{"compound": "ordered Mg0.75Zn0.25Te", "space_group": "Pmn21, #31", "method": "r²SCAN", "elastic shear modulus [GPa]": 15, "modulus of elasticity in tension [GPa]": 40}
{"compound": "Ca3Ti2Si3O12", "space_group": "Ia-3d", "method": "r²SCAN", "elastic shear modulus [GPa]": 79, "modulus of elasticity in tension [GPa]": 202}